Computed values

Within Stillinger-Weber (force field), orthorhombic Cd₄S₂SeTe (No. 38) is found to have a unit cell volume (16 atoms) of 442.5 Å³ and a volume per atom of 27.66 Å³. Within r²SCAN, V2Pb (I4/mmm) is found to have a volume of the unit cell of 99.62 Å³ and a number of atoms in the cell of 6. Within r²SCAN, trigonal Hg₂Mg₄O₃ (No. 164) is found to have a cell volume V (9 atoms) of 117.6 Å³ and a volume per atom of 13.07 Å³. Within HSE, tetragonal Au₆NbZn (No. 123) is found to have a cell volume V (8 atoms) of 139.0 Å³ and a volume per atom of 17.37 Å³. Within HSE, tetragonal Ge₇La₄Ni₆Pt₂Si (No. 121) is found to have a cell volume V of 693.3 Å³ and a number of atoms in the cell of 40. orthorhombic Al₂AsGaN₂ (No. 44) was studied in r²SCAN, where its conventional cell volume equals 165.5 Å³ and its number of atoms in the cell equals 12. Within GGA-PBEsol, hexagonal CHfSeZr (No. 187) is found to have a unit cell volume (8 atoms) of 125.7 Å³. Within PET-OMat-S (machine-learned potential), HfZr3Co4Ni4Zn4 (P-43m) is found to have a cell volume V of 223.2 Å³ and a number of formula units Z of 1. Within HSE, Y2W (I4/mmm) is found to have a cell volume of 159.2 Å³, a number of atoms in the cell of 6 and a volume per atom of 26.53 Å³. orthorhombic Bi₄In₈S₃Se (No. 21) was studied in HSE, where its volume of the conventional unit cell equals 858.6 Å³ and its number of formula units Z equals 2. orthorhombic MgPrRh (No. 62) was studied in r2SCAN+rVV10, where its unit cell volume equals 262.4 Å³ and its number of atoms in the cell equals 12. Fe3GaN (Pm-3m) was studied in r²SCAN, where its unit-cell volume equals 50.45 Å³, its number of formula units Z equals 1 and its volume per atom equals 10.09 Å³. monoclinic As₄Cu₄S₃SeSi₄ (No. 8) was studied in HSE, where its cell volume V equals 630.4 Å³ and its number of atoms in the cell equals 32. Within r²SCAN, Ti2NbMo (Fm-3m) is found to have a unit cell volume of 263.2 Å³ and a number of formula units Z of 4. Within PBE+D3(BJ), trigonal SSeV (No. 156) is found to have a cell volume of 157.0 Å³, a number of formula units Z of 3 and a volume per atom of 17.44 Å³. Within r²SCAN, MgZrRuIr (F-43m) is found to have a cell volume (Z = 4) of 257.9 Å³. BaCaGe2O6 (Fm-3m) was studied in r²SCAN, where its unit-cell volume equals 449.7 Å³, its number of formula units Z equals 4 and its volume per atom equals 11.24 Å³. Within r²SCAN, tetragonal Cu₃Fe₃Ni₂ (No. 123) is found to have a cell volume (8 atoms) of 91.20 Å³ and a volume per atom of 11.40 Å³. orthorhombic Ca₂CoO₄ (No. 62) was studied in r²SCAN, where its unit cell volume equals 388.6 Å³ and its number of atoms in the cell equals 28. tetragonal La₂Sb₂SeSnTe₂ (No. 129) was studied in r2SCAN+rVV10, where its volume of the unit cell equals 479.4 Å³, its number of atoms in the cell equals 16 and its volume per atom equals 29.96 Å³. Within r2SCAN+rVV10, monoclinic barium pernitride (No. 15) is found to have a unit cell volume (Z = 4) of 217.4 Å³ and a volume per atom of 18.12 Å³. Within optB88-vdW, trigonal SSeSn (No. 156) is found to have a conventional cell volume (6 atoms) of 153.5 Å³. Within GGA-PBEsol, tetragonal Ba₂S₅Zr₂ (No. 123) is found to have a unit cell volume of 223.2 Å³ and a number of formula units Z of 1. Within r2SCAN+rVV10, Rb2KAsBr6 (Fm-3m) is found to have a cell volume of 1445 Å³ and a number of atoms in the cell of 40. tetragonal PtRhTa₆ (No. 123) was studied in r²SCAN, where its unit cell volume equals 137.5 Å³, its number of formula units Z equals 1 and its volume per atom equals 17.19 Å³. Within r²SCAN, monoclinic Cu₂Na₂Te₄Ti (No. 12) is found to have a conventional cell volume (Z = 2) of 445.6 Å³ and a volume per atom of 24.75 Å³. Within r²SCAN, Cu2HfS3 (C2/m) is found to have a unit-cell volume (Z = 4) of 446.4 Å³. Within r²SCAN, Li3CaHf12N16 (Im-3m) is found to have a cell volume V (64 atoms) of 720.6 Å³ and a volume per atom of 11.26 Å³. Within r2SCAN+rVV10, monoclinic F₂O₄SnTe (No. 14) is found to have a unit cell volume (16 atoms) of 189.4 Å³. orthorhombic BiSe₄Ta (No. 52) was studied in SevenNet-l3i5 (machine-learned potential), where its unit-cell volume equals 672.2 Å³, its number of atoms in the cell equals 24 and its volume per atom equals 28.01 Å³. Sc2BC2 (I4/mmm) was studied in GGA-PBEsol, where its volume of the unit cell equals 115.3 Å³ and its number of formula units Z equals 2. rhombohedral CrNa₃Pu₃S₈ (No. 166) was studied in r²SCAN, where its unit cell volume (hexagonal axes) equals 1071 Å³ and its number of formula units Z equals 3.